DFT results

crystal	space group	theory	result
CaMg2Pd3	P4/mmm, #123	DFT-r2SCAN	quadrupole coupling size (Mg) 0.241 MHz; highest NQR line (Mg) 0.072 MHz
Rh5Cu5B2	F-43m	DFT-r2SCAN	wavelength (dip in reflectance) 470 nm; reflectance (dip in reflectance) 56 %